| compound | symmetry | system | functional | calculated Eg [eV] | experiment |
|---|---|---|---|---|---|
| Bi₂SeS₂ | R-3m | - | HSE | 1.35 | - |
| ZrHTeCl | R3m | - | HSE | 2.16 | - |
| CH3Cl | P21/c | at 2 GPa | r²SCAN+D3(BJ) | 5.79 | - |
| LuNbO₄ | P2/c | - | GW (G0W0@r²SCAN) | 5.41 | - |
| ordered In₀.₂₅Al₀.₇₅P₀.₅As₀.₅ | Cm | - | DFT-LDA | 1.48 | - |
| NiCoSnF₆ | P312 | - | HSE | 4.57 | - |
| LaRuIn₄ | Cmcm | - | r²SCAN | 0.00 | - |
| Rb₃K₃NaMg₇H₈F₁₃ | Pmm2 | - | r²SCAN | 4.47 | - |
| ScPt₂Si₂ | P4/nmm | - | r²SCAN | 0.00 | - |
| PbCr₃(BO₃)₄ | R32 | - | HSE | 0.55 | - |
| TlAsO₂ | Cc | - | HSE | 3.17 | - |
| ScSiSe₃ | P-31m | - | HSE | 1.93 | - |
| BiPdSe | P2₁3 | - | HSE | 0.00 | band gap = 0 eV (a metal, no gap) |
| CoCrN2 | P63mc | - | HSE | 0.00 | - |
| SrGeF₆ | R-3m | - | r²SCANh | 7.84 | - |
| HgₓZn₁₋ₓTe (x = 0.486) | F-43m | random-alloy phase | HSE | 1.04 | - |
| Sr₄Sn₄O₁₁ | P1 | - | HSE | 1.93 | - |
| KHgAuSe2 | P2/c | - | HSE | 1.99 | - |
| ordered In₀.₅Al₀.₅Ag₃ | P4/mmm | - | WC | 0.00 | - |
| Tl₆WO₁₂ | R-3 | - | GW (G0W0@r²SCAN) | 1.04 | - |
| ordered CdTe₀.₂S₀.₈ | P3m1 | - | HSE | 0.56 | CdTe0.2S0.8 (alloy): optical gap = 2.0 eV (film, direct allowed transition, Tauc plot) |
| 1T''-NbTe₂ | - | uniaxial strain ε = +2.25% along [010] | HSE | 0.00 | unstrained NbTe2 (C2/m): band gap = 0 eV (a metal, no gap) |
| Gd3BiO4I4 | Amm2 | - | r²SCAN+rVV10 | 3.27 | - |
| ordered Al₂Sn₀.₀₆₂₅Ge₀.₉₃₇₅S | P-4 | - | r²SCANh | 1.81 | - |